First-principles data

Calculations on Hg2STe (R3m, #160) with DFT-PBE yield a cell volume V (hexagonal axes) of 381.6 Å³ and a number of atoms in the cell of 12.
Calculations on Sr2PtSbO6 (C2/m, #12) with DFT (r2SCAN) yield a cell volume (20 atoms) of 282.0 Å³.
With DFT (r2SCAN), we obtain for anti-CdI2-type Ti2O (P-3m1, #164) a volume of the unit cell (Z = 1) of 36.30 Å³ and a volume per atom of 12.10 Å³.
With r2SCAN+rVV10, we obtain for Heusler NbNi2Ga (Fm-3m, #225) a volume of the conventional unit cell of 207.1 Å³ and a number of atoms in the cell of 16.
With DFT-PBEsol, we obtain for Hf2ZrNbN4 (Pmmm, #47) a volume of the unit cell (Z = 1) of 89.81 Å³.
Calculations on Zr2Cu2GeSiAs2 (P-4m2, #115) with PET-MAD-S 1.6 (machine-learned potential) yield a conventional cell volume of 131.6 Å³ and a number of formula units Z of 1.
With DFT (r2SCAN), we obtain for Au2Al (P63/mmc, #194) (remark: doubtful: it relaxed to a cell whose proportions differ from the given one's by over 8%) a unit-cell volume (Z = 2) of 107.7 Å³.
With DFT (r2SCAN), we obtain for Ti3Pt4 (I4/mmm, #139) a cell volume V (14 atoms) of 222.8 Å³.